Calculated properties

Compound  Space group  Case  Functional  Remark  Result
Ga2AlSb3  I-4m2, #119  holes  HSE06 + spin-orbit coupling  -  Seebeck coefficient at 900 K (doping 1e+18 per cm³) 534 μV/K; Seebeck coefficient at 900 K (doping 1e+19 per cm³) 366 μV/K; Seebeck coefficient at 900 K (doping 1e+20 per cm³) 186 μV/K; Seebeck coefficient at 900 K (doping 1e+21 per cm³) 74 μV/K
Ba3SrGe2  Ibam, #72  electrons  r2SCAN + spin-orbit coupling  The undoped crystal's own electrons and holes change the coefficient by 10 μV/K or more up to 10¹⁸ per cm³ at 300 K, up to 10¹⁹ at 600 K and up to 10²⁰ at 900 K, and the second set's often at heavier doping and lower temperature too. Those values hang on the gap, and on giving electrons and holes the same relaxation time. r2SCAN usually makes a gap too narrow. HSE06 gives these bands a gap of 0.24 eV  Seebeck coefficient at 900 K (doping 1e+18 per cm³) -21 μV/K; Seebeck coefficient at 900 K (doping 1e+19 per cm³) -56 μV/K; Seebeck coefficient at 900 K (doping 1e+20 per cm³) -132 μV/K; Seebeck coefficient at 900 K (doping 1e+21 per cm³) -96 μV/K
Cs2U2O7  C2/m  holes  r2SCAN + spin-orbit coupling  The undoped crystal's own electrons and holes change the coefficient by 10 μV/K or more up to 10¹⁸ per cm³ at 900 K, and the second set's often at heavier doping and lower temperature too. Those values hang on the gap, and on giving electrons and holes the same relaxation time. r2SCAN usually makes a gap too narrow. HSE06 gives these bands a gap of 2.96 eV  Seebeck coefficient at 900 K (doping 1e+18 per cm³) 718 μV/K; Seebeck coefficient at 900 K (doping 1e+19 per cm³) 532 μV/K; Seebeck coefficient at 900 K (doping 1e+20 per cm³) 335 μV/K; Seebeck coefficient at 900 K (doping 1e+21 per cm³) 141 μV/K
Bi2TeSe2  R3m, #160  electrons  r2SCAN + spin-orbit coupling  The undoped crystal's own electrons and holes change the coefficient by 10 μV/K or more up to 10¹⁸ per cm³ at 300 K, up to 10¹⁹ at 600 K and up to 10²⁰ at 900 K, and the second set's often at heavier doping and lower temperature too. Those values hang on the gap, and on giving electrons and holes the same relaxation time. r2SCAN usually makes a gap too narrow. HSE06 gives these bands a gap of 0.05 eV  Seebeck coefficient at 900 K (doping 1e+19 per cm³) -49 μV/K; Seebeck coefficient at 900 K (doping 1e+20 per cm³) -123 μV/K
BaCaSi  P4/nmm  electrons  r2SCAN + spin-orbit coupling  The undoped crystal's own electrons and holes change the coefficient by 10 μV/K or more up to 10¹⁸ per cm³ at 300 K, up to 10¹⁹ at 600 K and up to 10¹⁹ at 900 K, and the second set's often at heavier doping and lower temperature too. Those values hang on the gap, and on giving electrons and holes the same relaxation time. r2SCAN usually makes a gap too narrow. HSE06 gives these bands a gap of 0.44 eV  Seebeck coefficient at 900 K (doping 1e+18 per cm³) -103 μV/K; Seebeck coefficient at 900 K (doping 1e+19 per cm³) -124 μV/K; Seebeck coefficient at 900 K (doping 1e+20 per cm³) -128 μV/K
Sr2Sb2O2Te3  C2/m, #12  holes  r2SCAN + spin-orbit coupling  The undoped crystal's own electrons and holes change the coefficient by 10 μV/K or more up to 10¹⁹ per cm³ at 600 K and up to 10¹⁹ at 900 K, and the second set's often at heavier doping and lower temperature too. Those values hang on the gap, and on giving electrons and holes the same relaxation time. r2SCAN usually makes a gap too narrow. HSE06 gives these bands a gap of 0.53 eV  Seebeck coefficient at 900 K (doping 1e+20 per cm³) 182 μV/K
BaAu2GeTe4  I222, #23  electrons  HSE06 + spin-orbit coupling  -  Seebeck coefficient at 900 K (doping 1e+18 per cm³) 7 μV/K; Seebeck coefficient at 900 K (doping 1e+19 per cm³) -38 μV/K; Seebeck coefficient at 900 K (doping 1e+20 per cm³) -116 μV/K
SrAg2SiSe4  I222, #23  holes  r2SCAN + spin-orbit coupling  The undoped crystal's own electrons and holes change the coefficient by 10 μV/K or more up to 10¹⁸ per cm³ at 900 K, and the second set's often at heavier doping and lower temperature too. Those values hang on the gap, and on giving electrons and holes the same relaxation time. r2SCAN usually makes a gap too narrow. HSE06 gives these bands a gap of 0.97 eV  Seebeck coefficient at 900 K (doping 1e+18 per cm³) 183 μV/K; Seebeck coefficient at 900 K (doping 1e+19 per cm³) 308 μV/K; Seebeck coefficient at 900 K (doping 1e+20 per cm³) 140 μV/K